Compound	Space group	Method	Remark	Result
TaGe	F-43m	PBE	-	cell volume V (8 atoms) 199.8 Å³
Rb2HfS3	C2/m	r²SCAN+rVV10	-	cell volume V (Z = 4) 789.8 Å³; volume per atom 32.91 Å³
intermetallic InAl₂	P3̄m1	SevenNet-l3i5 (machine-learned potential)	doubtful: it relaxed to a cell whose proportions differ from the given one's by over 8%	cell volume V 60.24 Å³; number of formula units Z 1; volume per atom 20.08 Å³
calcium gallium tin hydride CaGaSnH	P3m1	PBEsol	-	cell volume V (Z = 1) 78.28 Å³; volume per atom 19.57 Å³
KNCO	R3m	PET-OMat-S (machine-learned potential)	-	cell volume V (hexagonal axes) 252.3 Å³; number of atoms in the cell 12
BaSWO₆	P3	optB88-vdW	-	cell volume V 140.0 Å³; number of formula units Z 1
cesium protactinium tantalum telluride Cs₂PaTaTe₆	Fm3̄m	r²SCAN+rVV10	-	cell volume V (40 atoms) 1485 Å³
Cd₃Mg₃SSe₅	P3m1	PBE+D3	-	cell volume V 320.1 Å³; number of atoms in the cell 12
Ge₂O₃	P2₁/c	r2SCAN	-	cell volume V (20 atoms) 218.7 Å³
Rb₂SeI₆	Fm3̄m	PET-MAD-S 1.6 (machine-learned potential)	-	cell volume V (36 atoms) 1505 Å³
intermetallic Ag₃Ga₂	P3̄m1	PET-OMat-S (machine-learned potential)	-	cell volume V 94.86 Å³; number of atoms in the cell 5; volume per atom 18.97 Å³
intermetallic La₄ZnAg₂Ga	R3̄m	PBEsol	-	cell volume V (hexagonal axes, Z = 3) 624.6 Å³
intermetallic HfNiAl	P6̄2m	r2SCAN	-	cell volume V (Z = 3) 138.2 Å³
YCoO3	Pnma	r²SCAN+U	-	cell volume V 205.0 Å³; number of formula units Z 4
cadmium tantalum boride CdTa₃B₈	P6/mmm	PBEsol	-	cell volume V 117.2 Å³; number of atoms in the cell 12
SbO₂F	P2₁/c	r2SCAN	-	cell volume V 200.2 Å³; number of atoms in the cell 16
Na₂TlPS₄	I4̄2m	HSE06	-	cell volume V 405.3 Å³; number of formula units Z 2
intermetallic MgRuNiAl	F4̄3m	PBEsol	-	cell volume V 209.7 Å³; number of atoms in the cell 16
lead tin oxide Pb₂SnO₄	P4₂/mbc	r²SCANh	-	cell volume V 489.2 Å³; number of formula units Z 4
magnesium zinc oxide MgZnO₂	I4₁/amd	r2SCAN	-	cell volume V 152.2 Å³; number of formula units Z 4
Ti₂O₃F	Pmn2₁	r²SCAN+U	-	cell volume V (12 atoms) 131.6 Å³
Mn3Rh4As	Im-3m	r²SCAN+rVV10	-	cell volume V (16 atoms) 221.3 Å³
ZrAu₂AsP	P2₁/m	r²SCAN+rVV10	-	cell volume V 1240 Å³; number of formula units Z 14
magnesium aluminum gallium telluride Mg₂Al₃GaTe₈	C2	r2SCAN	-	cell volume V 919.9 Å³; number of formula units Z 2
In2Al6Sb5As3	P3m1	r²SCAN+rVV10	-	cell volume V 449.5 Å³; number of formula units Z 1; volume per atom 28.10 Å³
InGaNAs	P3m1	PBE	-	cell volume V (4 atoms) 78.97 Å³
intermetallic RuNiCu₂	P4/mmm	LAK	doubtful	cell volume V 51.91 Å³; number of atoms in the cell 4
lithium plutonium bromide LiPuBr₅	C2/c	r²SCAN+U	-	cell volume V (Z = 4) 1011 Å³; volume per atom 36.12 Å³
3R-NbSe₂	R3m	r²SCAN+rVV10	-	cell volume V (hexagonal axes, 9 atoms) 202.4 Å³
intermetallic PtAlSn	F4̄3m	PBEsol	-	cell volume V 233.1 Å³; number of formula units Z 4
intermetallic Ti₃Zn₂Ga	P4/mmm	r2SCAN	-	cell volume V (Z = 1) 91.53 Å³
scandium iron aluminum carbide Sc₂FeAlC	P4/mmm	HSE06	-	cell volume V (Z = 1) 74.15 Å³; volume per atom 14.83 Å³